Calculations on Cu$_{10}$Al$_{11}$SiO$_{23}$F (Pm) with r2SCAN+U+rVV10 yield a sliding barrier ΔE$_{slide}$ of 1.67 meV/Å^2 and an interlayer sliding barrier (at the harder gap if there are two) of 1.67 meV/Å^2. With r2SCAN, we obtain for BaSr$_{2}$CaPd (P4/mmm) a small-sphere absorption in water over the 400–700 nm range of 46 μm²/μm³ and a small-sphere absorption in water over the 700–1350 nm range of 9.4 μm²/μm³. With r2SCAN, we obtain for La2Ag3ZnAl4 (P-4m2) an average volume per atom of 21 A^3/atom. With r2SCAN, we obtain for the (130) face of TaNb$_{4}$Fe$_{4}$Si$_{4}$ (I4/m) a surface energy of 2.8 J/m². Calculations on Ba$_{7}$CuFe$_{6}$F$_{34}$ (C2/m) with r2SCAN+U yield a μ_0M_s of 0.14 T. With r2SCAN, we obtain for HfRh8 (I4/mmm) a C11 of 458 GPa, a C12 of 115 GPa, a C13 of 198 GPa, a C33 of 376 GPa, a C44 of 170 GPa and a C66 of 98.1 GPa. With r2SCAN, we obtain for BaIr2Ge2 (Fddd) a calculated energy gap including spin-orbit interaction of 0.00 eV. Calculations on Sc$_{4}$AuC$_{2}$Sb (P-6m2) with HSE06 yield a highest Sc on-site moment magnitude within atom-centered spheres of 0.12 μB.